triclinic ZrTiZn<sub>4</sub>Al<sub>10</sub> (P-1, No. 2) | PET-OMAD-S (machine-learned potential) (remark: doubtful) | cell volume V 256.6 Å³ | number of formula units Z 1 | volume per atom 16.03 Å³
B1 strontium monosulfide | r²SCAN | cell volume V (8 atoms) 221.2 Å³ | volume per atom 27.65 Å³
Ba2Bi2NiTe2O12 (R-3) | PBEsol | cell volume V (hexagonal axes) 761.8 Å³ | number of formula units Z 3 | volume per atom 13.36 Å³
trigonal Ag<sub>2</sub>GaAlO<sub>4</sub> (P-3m1, No. 164) | PBEsol | cell volume V 91.69 Å³ | number of formula units Z 1 | volume per atom 11.46 Å³
B11 TiAg (P4/nmm) | PBE | cell volume V (4 atoms) 70.01 Å³ | volume per atom 17.50 Å³
orthorhombic Ti<sub>2</sub>V<sub>3</sub> (Fmmm, No. 69) | HSE06 | cell volume V (Z = 4) 293.5 Å³
monoclinic In<sub>4</sub>AlSb<sub>2</sub>As<sub>3</sub> (C2, No. 5) | PBE | cell volume V (20 atoms) 617.5 Å³
monoclinic Mg<sub>2</sub>Cd<sub>2</sub>Zn<sub>2</sub>S<sub>5</sub>O (Cm, No. 8) | PBE+D3(BJ) | cell volume V 495.6 Å³ | number of formula units Z 2
tetragonal HfTiWPd (P4mm, No. 99) | r²SCAN | cell volume V 67.77 Å³ | number of formula units Z 1
tetragonal V<sub>5</sub>MoMn<sub>4</sub> (P4/mmm, No. 123) | r2SCAN+rVV10 | cell volume V 121.1 Å³ | number of atoms in the cell 10
hexagonal Ti<sub>3</sub>W<sub>4</sub>C<sub>7</sub> (P6<sub>3</sub>/mmc, No. 194) | r²SCAN | cell volume V (Z = 2) 283.9 Å³
tetragonal Ta<sub>2</sub>W<sub>2</sub>Ru (I4/mmm, No. 139) | r²SCAN | cell volume V (10 atoms) 162.1 Å³
Heusler NbRu2Ga (Fm-3m) | SevenNet-l3i5 (machine-learned potential) | cell volume V 239.9 Å³ | number of formula units Z 4 | volume per atom 14.99 Å³
hexagonal ZnCuSi (P-62m, No. 189) | SevenNet-0 (machine-learned potential) | cell volume V (Z = 3) 130.3 Å³ | volume per atom 14.48 Å³
monoclinic Er<sub>2</sub>AuCl<sub>7</sub> (C2, No. 5) | vdW-DF3-opt2 | cell volume V (Z = 2) 568.0 Å³
monoclinic Na<sub>2</sub>SnZrSe<sub>3</sub>S (Pm, No. 6) | AM05 | cell volume V 191.1 Å³ | number of formula units Z 1
monoclinic Co<sub>5</sub>AgPd (P2<sub>1</sub>/m, No. 11) | MACE-MPA-0 (machine-learned potential) | cell volume V 178.7 Å³ | number of atoms in the cell 14
tetragonal Ba<sub>2</sub>Sr<sub>4</sub>ReTc<sub>5</sub>O<sub>18</sub> (I4/mmm, No. 139) | HSE06 | cell volume V 754.2 Å³ | number of atoms in the cell 60
Sr2CdZnO2Se2 (P3m1) | BLYP | cell volume V (8 atoms) 186.0 Å³
monoclinic Mg<sub>4</sub>Hg<sub>2</sub>Se<sub>4</sub>TeS (Cm, No. 8) | r²SCAN | cell volume V 665.9 Å³ | number of formula units Z 2
FeTi15S32 (Cm) | r2SCANh | cell volume V 1887 Å³ | number of atoms in the cell 96
tetragonal NbRu<sub>2</sub>RhAl<sub>2</sub> (P4mm, No. 99) | r²SCAN | cell volume V (6 atoms) 85.23 Å³ | volume per atom 14.21 Å³
hexagonal PtAl<sub>3</sub> (P6<sub>3</sub>/mmc, No. 194) | HSE06 | cell volume V 126.6 Å³ | number of formula units Z 2 | volume per atom 15.83 Å³
Cs2CuPdI5 (P4/mmm) | r²SCAN | cell volume V (Z = 1) 357.0 Å³